DFT results

* PRbSe3Te (C2/m, monoclinic): r2SCAN+rVV10 (ρλ)_max (worst transport axis) 326 ×10⁻¹⁶ Ω m²